Within r2SCAN, Ba3ZnSb2O9 (space group P63/mmc) is found to have a percent change of axes for 1 percent of volume (a) of 0.35 and a percent change of axes for 1 percent of volume (c) of 0.31.

The (20-1) surface of V2O3(OH)2 (space group C2/m) (ending in half a plane of O over H) was studied in r²SCAN+U+rVV10, where its theoretical gap at face equals 0.81 eV.

Within HSE06 + spin-orbit coupling, free carriers (electrons) in H$_8$Mg$_2$Na$_2$Ru (space group Pbam) is found to have a Seebeck coefficient at 300 K (doping 1e+18 per cm³) of -583 μV/K, a Seebeck coefficient at 300 K (doping 1e+19 per cm³) of -385 μV/K, a Seebeck coefficient at 300 K (doping 1e+20 per cm³) of -191 μV/K and a Seebeck coefficient at 300 K (doping 1e+21 per cm³) of -47 μV/K.

CrPb$_3$S$_5$ (space group P6$_3$/mcm) was studied in r2SCAN, where its volume equals 21.9 Å³ per atom.